formula & space group & functional & CIELAB lightness L* & a* (CIELAB colour) & color parameter b* & C*$_{ab}$ \\
\hline
InAuSr$_{3}$ & C2/m & DFT (r2SCAN) & 80 & 0.00 & 1 & 1 \\